Calculated properties

formula, space group, case, lab value, functional, remark, result
TaBO4, I41/amd, at 300 K, -, r2SCAN meta-GGA, -, lattice thermal conductivity (κl) along [100] 43 W m⁻¹ K⁻¹; κph ∥ b 43 W m⁻¹ K⁻¹; phonon thermal conductivity parallel to c 52 W m⁻¹ K⁻¹
Ba2AlNpS6, Fm-3m, -, -, r2SCAN meta-GGA, -, Np spin moment magnitude (with SOC) 2.12 μB; total spin moment M_spin with spin–orbit coupling (SOC) 1.87 μB per formula unit
CrGe2, P6222, at the lattice parameters of CrSi2, -, DFT-LDA, -, theoretical electronic band gap 0.18 eV
In2GeSe, I-42d, "Ge_Se defect, under the most favorable growth conditions for the defect", -, r²SCAN+rVV10 with HSE06 band edges, -, ΔEf(q = 0) with the Fermi energy at the VBM 1.48 eV; ΔEf(q = -1) with the Fermi energy at the VBM 1.77 eV
TaNbIr2Ge2, Pm, -, -, r2SCAN meta-GGA, -, germanium 4s occupation number per atom 1.4; normalized first moment of the occupied Ge 4s projected density of states about the VBM -8.91 eV; germanium 4p occupation number per atom 3.0; normalized first moment of the occupied Ge 4p projected density of states about the VBM -3.14 eV
PtCuAg2, P4mm, -, -, EAM (force field), doubtful: it relaxed to a cell whose proportions differ from the given one's by over 8%, min. optical phonon freq. at Γ (imag. as negative) 74.74 cm^-1
Ba2Sr2Zn3Si5, P-6m2, -, -, r2SCAN meta-GGA, -, unscreened plasma energy of the conduction electrons 3.22 eV; minimum Drude plasma frequency over polarization directions 0.17 eV; lowest volume plasmon energy Ep 11.56 eV; solar energy absorption of an opaque layer 55 %; VLT (10 nm film) 36 %; spectral width of the hyperbolic regime 0.48 eV
V2O5, C2/m, -, "V2O5 (orthorhombic, Pmmn): density 3.35 g/cm³ (theoretical density)", r²SCAN+U, -, density 3.38 g/cm³; energy above the convex hull of competing phases 11 meV atom⁻¹
Cs2CaLu4Te8 (100), Pmma, -, -, r²SCAN+rVV10, -, surface semilocal IP 1.16 eV; semilocal electron affinity χ = E_vac − EC -0.13 eV
TaNi, P4/nmm, biaxially strained by +1.5% in the (001) plane, -, PET-MAD-S 1.6 (machine-learned potential), -, min. optical phonon freq. at Γ (imag. as negative) 129.9 cm^-1
CdPuF5, C2/c, -, -, r2SCAN meta-GGA, -, energy above the ground-state hull 125 meV atom⁻¹; cohesive energy 4.58 eV atom⁻¹; density 5.93 g/cm³; ΔEf with SOC -3.299 eV atom⁻¹
Rh2InP, Pmmn, -, -, r2SCAN meta-GGA, -, V/N 16.3 Å³/atom
chalcopyrite CdSnP2, I-42d, electrons, -, PBEsol on HSE06 bands, -, all-valley density-of-states mass m_DOS at 300 K 0.089 m_0; 300 K effective density of states of the band 0.067 ×10¹⁹ per cm³; calculated Seebeck coefficient S at 300 K and 1 × 10¹⁸ cm⁻³ -160 μV K⁻¹; modeled maximum power factor at 300 K 18 μW/(cm K²); high-frequency dielectric constant ε∞ 10.1; static dielectric constant ε0 12.7
"amorphous S-Ge-As (35 at.% Ge and 25 at.% As, balance S)", -, -, -, HSE06 hybrid DFT, a learned potential made the glass, theoretical energy gap excluding band tails 1.97 eV
Cu5Zn4In, P4/mmm, -1.6% uniaxial strain parallel to [110], -, r2SCAN meta-GGA, -, "N(E) within ~0.2 eV of EF 0.217 states/eV per atom; E_strain 1.463 meV atom⁻¹; uniaxial stress (+ tensile, − compressive) -2.224 GPa"
Li2S(111) on hexagonal MoTe2(0001), -, -, -, r²SCAN+rVV10 with HSE06 band edges, -, valence band discontinuity ΔEv (positive if higher in Li2S) -0.468 eV; conduction band discontinuity ΔEc (positive if higher in Li2S) 2.65 eV
ScPd3(100)/Rb2PaF7(11-1), -, -, -, r²SCAN+rVV10, this method failed a lab check: work of separation, interface separation energy 0.801 J/m2
Hf2Rh2GaAl, P-6m2, -, -, MACE-MPA-0 (machine-learned potential), without LO-TO splitting, ω_max(Γ) 337 cm^-1
MgK2ZnH2F4, I4/mmm, -, -, HSE06 hybrid DFT, -, largest normal-mode wavenumber at the simulation cell's Brillouin-zone center 1728 cm^-1
τ-MnAl, P4/mmm, -, "MnAl (phase not stated): saturation magnetisation 0.704 T; MnAl (τ, P4/mmm): ordered moment 1.94 μB (for Mn)", r2SCAN meta-GGA, -, maximum on-site magnetic moment 3.17 μB; spontaneous magnetization 0.00 T; absolute spin polarisation at the Fermi level 0.00 %; E(lowest non-FM order) − E(FM) -47 meV per magnetic atom
Sc4Ni3Al16, P4/mmm, -, -, r2SCAN meta-GGA, -, theoretical electronic band gap 0.00 eV
Hf4PdGa, I422, -, -, r2SCAN meta-GGA, -, electric field gradient (EFG) Vzz at hafnium nuclei 10.2 ×10²¹ V/m²; asymmetry parameter of the electric field gradient at Hf 0.87; abs(CQ) for Hf 835 MHz; highest Hf NQR frequency 164 MHz; electric field gradient (EFG) Vzz at palladium nuclei -1.82 ×10²¹ V/m²; asymmetry parameter of the electric field gradient at Pd 0.00
ZnTaO3F, P-1, S_F defect, -, r²SCAN with HSE06 band edges, further charges may be stable, (+3/0) defect level above the top of the valence band 2.50 eV; (+3/0) defect level below the bottom of the conduction band 3.47 eV; (0/−1) defect level above the top of the valence band 2.71 eV; (0/−1) defect level below the bottom of the conduction band 3.26 eV
Ta4NiGa, P4/mcc, -, -, r2SCAN meta-GGA, -, g(EF) 0.50 per eV per atom
Cu2ScCrO4, P-3m1, -, -, r²SCAN+U, -, mean Bader atomic volume of copper 15.3 Å3; mean Bader atomic volume of scandium 8.1 Å3; mean Bader atomic volume of chromium 8.2 Å3; mean Bader atomic volume of oxygen 12.0 Å3
NaInO2, R-3m, holes, -, HSE06 + SOC, -, 300 K Seebeck coefficient when doped to 1e+18 carriers per cubic centimeter 832 μV K⁻¹; 300 K Seebeck coefficient when doped to 1e+19 carriers per cubic centimeter 634 μV K⁻¹; 300 K Seebeck coefficient when doped to 1e+20 carriers per cubic centimeter 437 μV K⁻¹; 300 K Seebeck coefficient when doped to 1e+21 carriers per cubic centimeter 245 μV K⁻¹
VCo4Zn3, I4/mmm, -, -, r2SCAN meta-GGA, -, electric field gradient (EFG) Vzz at vanadium nuclei 0.63 ×10²¹ V/m²; asymmetry parameter of the electric field gradient at V 0.11; abs(CQ) for V 0.798 MHz; highest V NQR frequency 0.171 MHz; electric field gradient (EFG) Vzz at cobalt nuclei -0.96 ×10²¹ V/m²; asymmetry parameter of the electric field gradient at Co 0.14
CaIrSn, P-62m, -, -, r2SCAN meta-GGA, -, Ca 3d partial density of states at the Fermi level per eV per Ca atom 0.24; Ir 5d partial density of states at the Fermi level per eV per Ir atom 0.47; Sn 5s partial density of states at the Fermi level per eV per Sn atom 0.045; Sn 5p partial density of states at the Fermi level per eV per Sn atom 0.57
Y2(CN2)3, R-3c, La on Y's site, -, DD-RSH-CAM, -, (0/−2) defect level above the top of the valence band 5.86 eV; (0/−2) defect level below the bottom of the conduction band 0.88 eV
La8In, C2/m, -, -, r2SCAN meta-GGA, -, V/N 35.0 Å³/atom
LaMg3As3, P63/mmc, -, -, HSE06 + SOC, -, electrical conductivity per relaxation time σ/τ of the undoped material at 600 K 9.7e-05 ×10¹⁸ per Ω m s; electrical conductivity per relaxation time σ/τ of the undoped material at 900 K 0.0082 ×10¹⁸ per Ω m s
Ti4PdInC2, P-6m2, -, -, DFT (PBEsol), -, V/N 13.7 Å³/atom